We ran r²SCAN+rVV10 on Ag5TiS4 (P-1) (remark: the magnetic order is undecided) and found that its site magnetic moment (max.) is 0.47 μB, its magnetic polarization J is 0.03 T, its absolute value of the spin polarization at E$_F$ is 99 % and its min(E$_{non}$-FM) − E$_{FM}$ is 0.0 meV per magnetic atom. When tetragonal Sr$_2$TiO$_3$F$_2$ (P4/nmm) is calculated with DFT (r2SCAN), the calculated smallest valence-to-conduction band separation at the same k-point is 3.48 eV. We ran DFT (r2SCAN) on hexagonal Zr$_3$Pd$_2$CuAl$_3$ (P$\bar{6}$2m) and found that its EFG V$_{zz}$ (Zr) is 4.19 ×10²¹ V/m², its asymmetry parameter η of the Zr EFG tensor is 0.59, its magnitude of e²qQ/h at the Zr site is 17.8 MHz, its frequency of the uppermost Zr NQR line is 5.04 MHz, its EFG V$_{zz}$ (Pd) is 7.64 ×10²¹ V/m² and its asymmetry parameter η of the Pd EFG tensor is 0.00. When cubic ScAgAuZn (F$\bar{4}$3m) is calculated with DFT (r2SCAN), the shear modulus is 23.8 GPa, the modulus of elasticity in tension is 66.5 GPa, the transverse contraction ratio is 0.40, the D$_{calc}$ is 9.96 g cm⁻³, the modulus of hydrostatic compression is 111 GPa and the universal elastic anisotropy (A$_U$) is 2.6. We ran DFT (r2SCAN) on hexagonal Ba$_3$Ca$_3$IrGa$_2$ (P$\bar{6}$2m) and found that its heat of formation is -0.20 eV atom⁻¹. When orthorhombic La$_2$YTaO$_7$ (Cmcm) is calculated with DFT (r2SCAN), the electron effective mass along c is 0.97 m_e, the effective mass of electrons along the crystallographic b axis is 4.9 m_e and the electron m* (∥ a) is 8.2 m_e. When Ti2TcRu (Fm-3m) is calculated with DFT (r2SCAN), the lightness (L*) is 83, the a* coordinate in CIELAB color space is -3, the CIE b* is 2 and the CIE 1976 a,b chroma is 4. When Mg2ZnAs2 (P3m1) is calculated with DFT (r2SCAN), the wavenumber of the most intense infrared band is 151 cm⁻¹, the maximum IR mode intensity is 764 km/mol, the total integrated IR intensity is 2380 km/mol and the frequency of the highest polar LO mode is 317 cm⁻¹. When RuPS3 (C2/m) is calculated with r²SCAN+rVV10, the D$_{calc}$ is 4.16 g cm⁻³, the E$_{hull}$ (compound itself excluded from the hull) is 205 meV/atom and the E$_{coh}$ per atom is 4.23 eV atom⁻¹. We ran hybrid DFT (HSE06) on interstitial B in amorphous ZrO2 (mean over sites) (remark: this method failed its lab check; a learned potential made the glass; only 1 of 6 sites gave a value) and found that its Anderson effective correlation energy U for the +2 charge state is -0.26 eV. When tetragonal Mg$_3$Au$_2$In (P4/mmm) is calculated with DFT-PBEsol, the average DOS within approximately ±0.2 eV of the Fermi level is 0.340 states/eV per atom. We ran DFT (r2SCAN) on TiRu7O16 (Immm) (at 300 K) and found that its Λ$_{median}$ of heat-carrying phonons is 83 nm, its median speed of heat-carrying phonons is 4.1 km s⁻¹ and its median relaxation time of heat-carrying phonons is 16 ps.